{"formula": "L10 FePt", "sg": "P4/mmm", "xc": "B3LYP", "net magnetisation per formula unit [μB]": 3.6}
{"formula": "ThPt2B2C", "sg": "I4/mmm", "xc": "r2SCAN meta-GGA", "net magnetisation per formula unit [μB]": 0.00}
{"formula": "HgZnSe2", "sg": "Ibam", "xc": "r2SCAN meta-GGA", "net magnetisation per formula unit [μB]": 0.00}
{"formula": "Mn6RuPdN2", "sg": "P4/mmm", "xc": "DFT (PBE)", "remark": "doubtful; another spin order may be lower", "net magnetisation per formula unit [μB]": 12.02}
{"formula": "Cs2InGaBr6", "sg": "Fm-3m", "xc": "r2SCAN+rVV10", "net magnetisation per formula unit [μB]": 0.00}
{"formula": "Ti4FeSb2", "sg": "I4/mcm", "xc": "r2SCAN meta-GGA", "net magnetisation per formula unit [μB]": 0.00}
{"formula": "ZnFeAl2Te6", "sg": "P1", "xc": "r2SCAN+rVV10", "net magnetisation per formula unit [μB]": 0.00}
{"formula": "Mg3GeN", "sg": "Pm-3m", "xc": "r2SCAN meta-GGA", "remark": "the magnetic order is undecided", "net magnetisation per formula unit [μB]": 0.22}
{"formula": "CrHf7Zr8O32", "sg": "I-42m", "xc": "r2SCAN meta-GGA", "remark": "the magnetic order is undecided", "net magnetisation per formula unit [μB]": 2.00}
{"formula": "TaNiIr2", "sg": "Ama2", "xc": "r2SCAN meta-GGA", "net magnetisation per formula unit [μB]": 0.22}
{"formula": "Ca5Ir3S4O8", "sg": "Amm2", "xc": "r2SCAN meta-GGA", "remark": "another spin order may be lower", "net magnetisation per formula unit [μB]": 2.67}
{"formula": "Cu4SiO4", "sg": "I-4m2", "xc": "r2SCAN meta-GGA", "net magnetisation per formula unit [μB]": 0.00}
{"formula": "Al3BC", "sg": "P63/mmc", "xc": "HSE06 hybrid DFT", "net magnetisation per formula unit [μB]": 0.00}
{"formula": "La2DyAg", "sg": "I4/mmm", "xc": "DFT (PBEsol)", "remark": "another spin order may be lower", "net magnetisation per formula unit [μB]": 4.74}
{"formula": "Pr2PdSnO7", "sg": "Imma", "xc": "r2SCAN meta-GGA", "remark": "4f moments left out", "net magnetisation per formula unit [μB]": 0.00}
{"formula": "Lu3InSe6", "sg": "C2/m", "xc": "r2SCAN+rVV10", "net magnetisation per formula unit [μB]": 0.00}
{"formula": "Na2ScTiSe4", "sg": "P2/m", "xc": "DFT (PBEsol)", "remark": "another spin order may be lower", "net magnetisation per formula unit [μB]": 0.96}
{"formula": "mu-Nb6Co7", "sg": "R-3m", "xc": "r2SCAN+rVV10", "net magnetisation per formula unit [μB]": 0.00}
{"formula": "Li6CuB4O10", "sg": "P-1", "xc": "r2SCAN+U", "net magnetisation per formula unit [μB]": 1.00}
{"formula": "germanium(II) selenide (GeSe)", "sg": "R-3m", "xc": "r2SCAN+rVV10", "net magnetisation per formula unit [μB]": 0.00}
{"formula": "YRuAl", "sg": "Cmcm", "xc": "r2SCAN meta-GGA", "net magnetisation per formula unit [μB]": 0.00}
{"formula": "SrNbVO6", "sg": "P-1", "xc": "r2SCAN meta-GGA", "net magnetisation per formula unit [μB]": 0.00}
{"formula": "IrTeI", "sg": "P3m1", "xc": "r2SCAN+D4", "net magnetisation per formula unit [μB]": 0.00}
{"formula": "zinc thioindate (ZnIn2S4)", "sg": "I-4", "xc": "r2SCAN meta-GGA", "net magnetisation per formula unit [μB]": 0.00}